hybrid DFT (HSE06) run on alpha-SrSiO₃ finished: calculated smallest valence-to-conduction band separation at the same k-point = 6.48 eV, calculated E_g (with SOC) = 6.42 eV
DFT (r2SCAN) run on monoclinic Sr₅Pt₂Zn₅ (C2/m) finished: unscreened Drude plasma energy = 3.35 eV, smallest principal value of unscreened ħω_p = 2.98 eV, lowest-energy plasmon = 8.07 eV, plasmonic quality factor −ε_1/ε_2 at 633 nm = 0.81, α_s (opaque sample) = 36 %, T_lum (film thickness 10 nm) = 46 %